Calculated properties

| Crystal | Space group | Functional | Remark | Result |
|---|---|---|---|---|
| Fe<sub>10</sub>MgO<sub>24</sub>V<sub>6</sub> | C2/m | DFT-r2SCAN | - | volume of the unit cell 870.0 Å³; number of atoms in the cell 82 |
| cubic Laves phase CaIr<sub>2</sub> | - | DFT-PBEsol | - | unit-cell volume (24 atoms) 420.3 Å³; volume per atom 17.51 Å³ |
| N<sub>5</sub>Sc<sub>4</sub>Y | C2/m | DFT-PBE | - | unit cell volume 243.2 Å³; number of formula units Z 2 |
| AsBaCu<sub>2</sub>P | I4mm | SevenNet-0 (machine-learned potential) | doubtful: it relaxed to a cell whose proportions differ from the given one's by over 8% | unit cell volume (Z = 2) 195.9 Å³ |
| Fe<sub>3</sub>PtS<sub>2</sub>Si | R-3m | PET-OMat-S (machine-learned potential) | doubtful: it relaxed to a cell whose proportions differ from the given one's by over 8% | unit-cell volume (hexagonal axes, Z = 3) 281.2 Å³ |
| TiIr | P4/mmm | DFT-PBEsol | - | unit cell volume 29.20 Å³; number of formula units Z 1; volume per atom 14.60 Å³ |
| ordered In<sub>0.5</sub>Ga<sub>0.5</sub>Te | I222 | WC | - | conventional cell volume (16 atoms) 468.4 Å³; volume per atom 29.28 Å³ |
| In<sub>4</sub>N<sub>3</sub>Sb | Pm | PET-OMat-S (machine-learned potential) | - | unit cell volume (Z = 1) 160.0 Å³ |
| Cu<sub>11</sub>Nb<sub>4</sub>Te<sub>16</sub>Tl | I-42m | HSEsol | - | unit-cell volume 1784 Å³; number of formula units Z 2; volume per atom 27.87 Å³ |
| MgCuSi | P4/nmm | PET-OMAD-S (machine-learned potential) | - | unit-cell volume (6 atoms) 93.24 Å³ |
| Zr | Fm-3m | DFT-PBEsol | doubtful | cell volume V (4 atoms) 89.05 Å³ |
| BaAg₂SnSi | I4mm | r²SCAN-L | - | unit cell volume (10 atoms) 245.2 Å³ |
| BaO<sub>3</sub>Re | C2/m | DFT-HSE06 | - | unit cell volume (Z = 4) 341.8 Å³; volume per atom 17.09 Å³ |
| Rb2Ag2HfSe4 | C222 | r²SCAN+rVV10 | - | volume of the unit cell 530.1 Å³; number of formula units Z 2; volume per atom 29.45 Å³ |
| Pb<sub>6</sub>SSe<sub>4</sub> | C2 | DFT-r2SCAN | - | cell volume (Z = 2) 661.2 Å³; volume per atom 30.05 Å³ |
| Co<sub>3</sub>P (tricobalt phosphide) | I-4 | DFT-r2SCAN | - | conventional cell volume (Z = 8) 340.5 Å³ |